Crystal & Space group & Theory & Result \\
\hline
Mo2Co3Ga & P63/mmc & r2SCAN & hull distance 80 meV/atom; cohesive energy 4.74 eV atom⁻¹; electronic DOS g(E_F) 0.81 per eV per atom; γ_bare 11.40 mJ/(mol K²); crystallographic density D_x 9.47 g/cc \\
monoclinic Ni₂RhIr₃ & No. 15 & r2SCAN & hull distance 37 meV/atom; cohesive energy 6.01 eV atom⁻¹; electronic DOS g(E_F) 1.08 per eV per atom; γ_bare 15.24 mJ/(mol K²); crystallographic density D_x 16.96 g/cc; formation energy E_f calculated with spin–orbit coupling (SOC) 0.002 eV atom⁻¹ \\
monoclinic Sc₆Si₂TeSe₃ & No. 12 & r2SCAN & hull distance 33 meV/atom; cohesive energy 5.04 eV atom⁻¹; electronic DOS g(E_F) 0.33 per eV per atom; γ_bare 9.5 mJ/(mol K²); crystallographic density D_x 4.46 g/cc; formation energy E_f calculated with spin–orbit coupling (SOC) -1.424 eV atom⁻¹ \\
orthorhombic Zr₂AlGe₃ & No. 38 & r2SCAN & hull distance 1 meV/atom; cohesive energy 5.07 eV atom⁻¹; electronic DOS g(E_F) 0.25 per eV per atom; γ_bare 3.60 mJ/(mol K²); crystallographic density D_x 6.52 g/cc \\